{"compound": "Cd2MgCl6", "space_group": "C2/m", "method": "HSE06+D3(BJ)", "unit cell volume [Å³]": 423.1, "number of formula units Z": 2}
{"compound": "TiMoNiGa5", "space_group": "Pmm2", "method": "SevenNet-l3i5 (machine-learned potential)", "unit-cell volume (Z = 1) [Å³]": 119.0}
{"compound": "Ti5HfC5", "space_group": "C2/m", "method": "DFT-r2SCAN", "unit cell volume (22 atoms) [Å³]": 254.5, "volume per atom [Å³]": 11.57}
{"compound": "Ag5As", "space_group": "Cm", "method": "DFT-r2SCAN", "unit-cell volume [Å³]": 211.4, "number of atoms in the cell": 12}
{"compound": "Ag2CdPbSe2Te2", "space_group": "Fmm2", "method": "DFT-r2SCAN", "cell volume V [Å³]": 1015, "number of formula units Z": 4}
{"compound": "AlZr6As2", "space_group": "P-62m", "method": "DFT-r2SCAN", "conventional cell volume [Å³]": 183.4, "number of formula units Z": 1}
{"compound": "platinum(IV) sulfide", "space_group": "P-3m1", "method": "MACE-MPA-0+D3(BJ) (machine-learned potential)", "remark": "doubtful: it relaxed to a cell whose proportions differ from the given one's by over 8%", "conventional cell volume [Å³]": 54.80, "number of atoms in the cell": 3}
{"compound": "V2Ta4C3As3", "space_group": "C2/c", "method": "DFT-r2SCAN", "conventional cell volume [Å³]": 646.6, "number of atoms in the cell": 48, "volume per atom [Å³]": 13.47}
{"compound": "MgNi3O4", "space_group": "P63mc", "method": "r2SCAN+U", "unit cell volume (Z = 2) [Å³]": 148.8}
{"compound": "BiCuSr", "space_group": "P6_3/mmc", "method": "DFT-HSE06", "volume of the unit cell (6 atoms) [Å³]": 167.6}
{"compound": "γ-cuprous bromide", "space_group": "F-43m", "method": "r2SCAN+rVV10", "cell volume V (8 atoms) [Å³]": 177.3}
{"compound": "NiTiMg", "space_group": "P4/nmm", "method": "DFT-PBEsol", "cell volume V [Å³]": 92.55, "number of atoms in the cell": 6}
{"compound": "MnMgTe2", "space_group": "P-3m1", "method": "r2SCAN+rVV10", "unit cell volume [Å³]": 101.2, "number of atoms in the cell": 4}
{"compound": "Ta6C3N", "space_group": "R3", "method": "MACE-MPA-0 (machine-learned potential)", "cell volume V (hexagonal axes, 30 atoms) [Å³]": 382.6}
{"compound": "Tm2GeTe4", "space_group": "P2/c", "method": "r2SCAN+rVV10", "unit cell volume [Å³]": 876.4, "number of atoms in the cell": 28}
{"compound": "ZnCd2S2Se", "space_group": "I-4m2", "method": "Stillinger-Weber (force field)", "volume of the conventional unit cell (Z = 2) [Å³]": 286.2, "volume per atom [Å³]": 23.85}